Q: What does r2SCAN give for VB3 (space group C2/m)?
A: The stiffness matrix element C46 is -7.1 GPa.

Q: What does r2SCAN give for CaLa12In3 (space group P4/mmm)?
A: The stiffness matrix element C11 is 43.1 GPa, the stiffness matrix element C12 is 19.8 GPa, the stiffness matrix element C13 is 23.4 GPa, the stiffness matrix element C33 is 47.6 GPa, the stiffness matrix element C44 is 21.2 GPa and the stiffness matrix element C66 is 23.1 GPa.

Task: estimate the r2SCAN+rVV10 result for As2SeS2 (space group P2_1/c).
Answer: stiffness matrix element C44 27.5 GPa, stiffness matrix element C55 21.0 GPa, stiffness matrix element C66 12.7 GPa, stiffness matrix element C15 -6.8 GPa, stiffness matrix element C25 -5.1 GPa and stiffness matrix element C35 -5.5 GPa

Task: estimate the r2SCAN+rVV10 result for NiB12H12 (space group C2/c) (remark: elastically unstable).
Answer: stiffness matrix element C46 -4.2 GPa

Q: What does r2SCAN+U give for Ba4MnRuO8 (space group Cmmm)?
A: The stiffness matrix element C11 is 196 GPa, the stiffness matrix element C12 is 64.8 GPa, the stiffness matrix element C13 is 59.1 GPa, the stiffness matrix element C22 is 189 GPa, the stiffness matrix element C23 is 64.0 GPa and the stiffness matrix element C33 is 197 GPa.

Q: What does r2SCAN+U give for FeV5O12 (space group P1)?
A: The stiffness matrix element C45 is -2.3 GPa, the stiffness matrix element C46 is -3.3 GPa and the stiffness matrix element C56 is 0.6 GPa.

Task: estimate the r2SCAN result for Ba2ZnGe (space group P2_1/m).
Answer: stiffness matrix element C44 23.5 GPa, stiffness matrix element C55 11.1 GPa, stiffness matrix element C66 15.8 GPa, stiffness matrix element C15 -5.9 GPa, stiffness matrix element C25 -2.0 GPa and stiffness matrix element C35 -0.9 GPa

Q: What does r2SCAN give for Pd4Cu3Ge2 (space group C2/m)?
A: The stiffness matrix element C46 is -10.2 GPa.

Q: What does r2SCAN give for Mn4Se2S3 (space group C2/m)?
A: The stiffness matrix element C11 is 100 GPa, the stiffness matrix element C12 is 42.6 GPa, the stiffness matrix element C13 is 32.5 GPa, the stiffness matrix element C22 is 121 GPa, the stiffness matrix element C23 is 39.6 GPa and the stiffness matrix element C33 is 96.3 GPa.

Task: estimate the r2SCAN result for SrRhAuGa2 (space group P4/nmm).
Answer: stiffness matrix element C11 134 GPa, stiffness matrix element C12 60.1 GPa, stiffness matrix element C13 69.8 GPa, stiffness matrix element C33 108 GPa, stiffness matrix element C44 34.4 GPa and stiffness matrix element C66 40.2 GPa

Q: What does r2SCAN+rVV10 give for GaZrBr7 (space group Pc)?
A: The stiffness matrix element C46 is 0.1 GPa.

Task: estimate the r2SCAN+U result for Co2O3 (space group Pbca).
Answer: stiffness matrix element C44 149 GPa, stiffness matrix element C55 163 GPa and stiffness matrix element C66 220 GPa

Task: estimate the r2SCAN result for YTaIr (space group Imma).
Answer: stiffness matrix element C44 68.2 GPa, stiffness matrix element C55 75.2 GPa and stiffness matrix element C66 64.5 GPa

Task: estimate the r2SCAN result for NbWFe4 (space group F-43m).
Answer: stiffness matrix element C11 342 GPa, stiffness matrix element C12 134 GPa and stiffness matrix element C44 120 GPa

Task: estimate the r2SCAN result for CaNi2GeAs (space group I4mm).
Answer: stiffness matrix element C11 187 GPa, stiffness matrix element C12 42.3 GPa, stiffness matrix element C13 68.6 GPa, stiffness matrix element C33 150 GPa, stiffness matrix element C44 49.0 GPa and stiffness matrix element C66 28.6 GPa

Task: estimate the r2SCAN result for aragonite-type PbCO3.
Answer: stiffness matrix element C11 67.4 GPa, stiffness matrix element C12 42.5 GPa, stiffness matrix element C13 51.1 GPa, stiffness matrix element C22 134 GPa, stiffness matrix element C23 70.5 GPa and stiffness matrix element C33 106 GPa

Task: estimate the r2SCAN+rVV10 result for BaGa2Te2S2 (space group Cccm).
Answer: stiffness matrix element C44 7.9 GPa, stiffness matrix element C55 21.4 GPa and stiffness matrix element C66 16.3 GPa

Task: estimate the r2SCAN result for Zr7Zn (space group P4/mmm).
Answer: stiffness matrix element C11 117 GPa, stiffness matrix element C12 78.0 GPa, stiffness matrix element C13 76.3 GPa, stiffness matrix element C33 128 GPa, stiffness matrix element C44 46.5 GPa and stiffness matrix element C66 63.7 GPa

Task: estimate the r2SCAN+U result for FeScIn2O6 (space group R3).
Answer: stiffness matrix element C15 5.2 GPa

Q: What does r2SCAN give for Sc8CoNi2 (space group C2/m)?
A: The stiffness matrix element C46 is 6.5 GPa.

Task: estimate the r2SCAN+rVV10 result for C13H22B2N2Zn (space group P-1).
Answer: stiffness matrix element C11 11.3 GPa, stiffness matrix element C12 8.5 GPa, stiffness matrix element C13 11.3 GPa, stiffness matrix element C22 19.3 GPa, stiffness matrix element C23 4.6 GPa and stiffness matrix element C33 32.8 GPa

Q: What does r2SCAN give for Mn3Ir (space group P4/mmm)?
A: The stiffness matrix element C11 is 220 GPa, the stiffness matrix element C12 is 104 GPa, the stiffness matrix element C13 is 105 GPa, the stiffness matrix element C33 is 215 GPa, the stiffness matrix element C44 is 129 GPa and the stiffness matrix element C66 is 136 GPa.

Task: estimate the r2SCAN result for Ti4Nb4Al (space group Fmmm).
Answer: stiffness matrix element C44 45.3 GPa, stiffness matrix element C55 13.9 GPa and stiffness matrix element C66 26.6 GPa

Task: estimate the r2SCAN result for Sr2AuZn3 (space group Fmmm).
Answer: stiffness matrix element C44 14.2 GPa, stiffness matrix element C55 18.2 GPa and stiffness matrix element C66 17.4 GPa